When a film of RbLaO2(10-14) on CuAlS2(110) is calculated with r2SCAN+rVV10 with HSE06 band edges, the valence offset (film less substrate) is -0.985 eV and the conduction offset (film less substrate) is 0.625 eV. We ran r2SCAN+rVV10 on a Li(110)/TmAu(110) junction and found that its work of separation is 1.57 J/m², its shortest distance across is 2.78 Å and its contact potential is -0.373 eV. When F on Te's site in Ag2Ga2TeS3 (C2) is calculated with HSE06, the transition level above valence band (+1/-1) is 1.53 eV and the transition level below conduction band (+1/-1) is 0.38 eV. When tetragonal Mn2RhAuN (P4/mmm) is calculated with r²SCAN, the sizes of spin moments (with spin-orbit coupling, Mn) is 3.34 μB.